{"formula": "CaCdZrTiO6", "sg": "P42", "xc": "r2SCAN meta-GGA", "total spin moment [μB/formula unit]": 0.00}